Crystal & Symmetry & Case & Theory & Remark & Result & measured \\
\hline
Ni6Pt & C2/m & - & r2SCAN meta-GGA & - & modulus of the Ni atomic spin moment with SO coupling 0.84 μB; modulus of the Pt atomic spin moment with SO coupling 0.30 μB; total m$_{s}$ (with SOC) 4.89 μB per formula unit & - \\
calcite-type YbBO$_{3}$ & - & - & r2SCAN meta-GGA & - & spin splitting between the valence band edges 0.21 eV; opposite-spin CBM relative to the overall CBM 4.82 eV & - \\
YAuSi & Pnma, No. 62 & (001) face, 7.7 Å thick film & HSE06 hybrid DFT & - & DOS near E$_{F}$ (about ±0.2 eV) 0.432 states/eV per atom & - \\
BaAl$_{2}$O$_{4}$(0001)/MoSe$_{2}$(0001), lattice match 2 & - & - & r²SCAN+rVV10 & - & work of separation 0.440 J m⁻²; smallest cross-interface atomic separation 2.73 angstrom; interfacial dipole 0.374 eV & - \\
3R-AgNiO$_{2}$ & - & (0001) face, terminated by a half-occupied layer of Ag over O & r2SCAN meta-GGA & - & average surface stress (f$_{xx}$ + f$_{yy}$)/2 (positive in tension) 1.4 N/m & - \\
Ba5SrPt4 & C2/m & - & r2SCAN meta-GGA & - & μ$_{0M}$ 0.018 T; P(E$_{F}$) -21 % & - \\
CaBi$_{6}$V$_{4}$O$_{20}$ & P$\bar{1}$, No. 2 & Sn replacing Bi, Wyckoff position 2i (0.2, 0.71, 0.67) & HSE06 hybrid DFT & - & (+/-) defect level above the top of the valence band 2.26 eV; (+/-) defect level below the bottom of the conduction band 1.72 eV & - \\
AgPb(BF4)F2 & P1 & - & r²SCAN+rVV10 & - & volume 14.8 Å3/atom & - \\
Sc$_{6}$Pd$_{5}$Zn & Cmmm, No. 65 & - & r2SCAN meta-GGA & - & mean atoms-in-molecules (AIM) charge on Sc 1.58 e; mean atoms-in-molecules (AIM) charge on Pd -1.68 e; mean atoms-in-molecules (AIM) charge on Zn -1.06 e & - \\
K$_{8}$(H$_{6}$TeO$_{6}$)(P$_{8}$O$_{24}$)·2H$_{2}$O & P$\bar{1}$, No. 2 & - & r2SCAN meta-GGA & - & B$_{0}$ 29 GPa & - \\
Sc$_{5}$SiSe$_{4}$ & I4/m, No. 87 & - & r2SCAN meta-GGA & - & B$_{0}$ 84 GPa & - \\
La$_{2}$Sc$_{2}$O$_{5}$ & Imma, No. 74 & - & r2SCAN meta-GGA & - & real part of the dielectric function at 633 nm 4.7; ε″(633 nm) 2.9 & - \\
PbPaNS2 & P4/nmm & - & r²SCAN+rVV10 & - & hole effective mass in the ab plane 0.88 m₀; effective hole mass along the crystallographic c axis 3.7 m₀ & - \\
cubic K$_{2}$SiF$_{6}$ & Fm$\bar{3}$m, No. 225 & (110) face, terminated by 2 F over K$_{2}$SiF$_{2}$, from the bulk band edges & r2SCAN meta-GGA & - & surface electron affinity (EA) 0.51 eV & - \\
Si$_{2}$N$_{2}$O(100)/InGaO$_{3}$(0001) & - & - & r²SCAN+rVV10 & - & smallest cross-interface atomic separation 1.63 angstrom & - \\
ZrTa3 & Cmmm & - & r2SCAN meta-GGA & - & unscreened Drude ħω_p 6.47 eV; lowest bare plasma energy over all polarisations 5.34 eV; first (lowest) plasmon energy 9.19 eV; negative of the ratio of the real to the imaginary part of the permittivity at 633 nm 1.1; total solar absorptance of an opaque surface 31 %; visible transmittance T$_{vis}$ at a film thickness of 10 nm 45 % & - \\
Y$_{2}$ScIn$_{2}$ & Immm, No. 71 & - & r2SCAN meta-GGA & - & unscreened Drude ħω_p 2.95 eV; lowest bare plasma energy over all polarisations 1.91 eV; first (lowest) plasmon energy 12.33 eV; negative of the ratio of the real to the imaginary part of the permittivity at 633 nm 0.22; total solar absorptance of an opaque surface 48 %; visible transmittance T$_{vis}$ at a film thickness of 10 nm 41 % & - \\
La3CoWO6S3 & P6_3/m & interstitial H (H_i) & r²SCAN with HSE06 band edges & further charges may be stable & (+/-) defect level above the top of the valence band 1.43 eV; (+/-) defect level below the bottom of the conduction band 0.55 eV & - \\
Sr$_{2}$PO$_{3}$N & Pnma, No. 62 & - & HSE06 hybrid DFT & - & calculated direct band gap 5.27 eV; calculated E$_{g}$^SOC 5.25 eV & - \\
Ca$_{3}$PdN & Pm$\bar{3}$m, No. 221 & - & r2SCAN meta-GGA & - & volume 21.8 Å3/atom & - \\
Zr8Fe2Ni & C2/m & - & r2SCAN meta-GGA & - & average atomic basin volume of zirconium from Bader analysis 18.4 Å^3; average atomic basin volume of iron from Bader analysis 22.1 Å^3; average atomic basin volume of nickel from Bader analysis 23.6 Å^3 & - \\
Li$_{2}$AgReCl$_{8}$ & P2/m, No. 10 & - & r²SCAN+rVV10 & - & 4d orbital population per Ag atom (occupied states) 9.6; centroid of the occupied Ag 4d PDOS (E$_{VBM}$ = 0) -3.15 eV; 5d orbital population per Re atom (occupied states) 4.9; centroid of the occupied Re 5d PDOS (E$_{VBM}$ = 0) -3.40 eV; 3p orbital population per Cl atom (occupied states) 5.5; centroid of the occupied Cl 3p PDOS (E$_{VBM}$ = 0) -2.92 eV & - \\
Cr$_{2}$Rh$_{3}$Pt$_{4}$ & C2/m, No. 12 & - & r2SCAN meta-GGA & - & maximum integrated spin magnetization within an atomic sphere 2.90 μB & - \\
CrB & Cmcm & - & PET-OMat-S (machine-learned potential) & without LO-TO splitting & highest optical phonon frequency at Γ 823 cm⁻¹ & - \\
Sr$_{2}$Ti$_{6}$O$_{13}$ & C2/m, No. 12 & - & r²SCAN+U & without LO-TO splitting & highest optical phonon frequency at Γ 865 cm⁻¹ & - \\
Sr$_{2}$SnO$_{2}$Se$_{2}$ & C2/m, No. 12 & 600 K & r2SCAN meta-GGA & - & median MFP of heat-carrying phonons 8.8 nm; v$_{median}$ of heat-carrying phonons 2.2 km/s; τ$_{median}$ of heat-conducting phonons 3.8 ps & - \\
La$_{2}$Ni$_{2}$Cu$_{3}$ & C2/m, No. 12 & - & r2SCAN meta-GGA & - & lanthanum 5d density of states at the Fermi energy per eV per lanthanum atom 0.73; lanthanum 4f density of states at the Fermi energy per eV per lanthanum atom 0.071; nickel 3d density of states at the Fermi energy per eV per nickel atom 0.50; copper 3d density of states at the Fermi energy per eV per copper atom 0.092 & - \\
SrMn2Sb2 & P-3m1 & 121Sb Mössbauer spectrum & r²SCAN+rVV10 & - & Sb Mössbauer isomer shift with respect to InSb 1.63 mm/s; Sb Mössbauer quadrupole coupling constant e²qQ 0.73 mm/s; EFG V$_{zz}$ (Sb) -1.67 ×10²¹ V/m²; antimony electric field gradient (EFG) asymmetry parameter 0.00 & - \\
Sr$_{2}$NiIr$_{3}$Ga$_{4}$ & P$\bar{4}$m2, No. 115 & - & r2SCAN meta-GGA & - & 3d orbital population per Ni atom (occupied states) 8.9; occupied Ni 3d band center relative to the Fermi level -1.67 eV; 5d orbital population per Ir atom (occupied states) 8.3; occupied Ir 5d band center relative to the Fermi level -2.48 eV; 4s orbital population per Ga atom (occupied states) 1.3; occupied Ga 4s band center relative to the Fermi level -6.87 eV & - \\
2H-WSe$_{2}$ & - & - & r²SCAN+D4 & - & ρ$_{calc}$ 9.08 g cm⁻³; signed distance to the hull of all other phases (positive above) -617 meV atom⁻¹ & density 9 g/cm³ (hexagonal) \\
Ra$_{2}$CdO$_{3}$ & Cmc2$_{1}$, No. 36 & - & r²SCAN+rVV10 & - & ΔH$_{f}$ -2.15 eV/atom & - \\
YBiCu2O2Se2 & P4mm & - & r2SCAN meta-GGA & - & Fröhlich coupling constant α for electrons 0.837; electron polaron binding energy 25 meV; polaron effective mass m*$_{p}$ (electron) 0.25 m₀; average longitudinal optical (LO) phonon energy 30 meV & - \\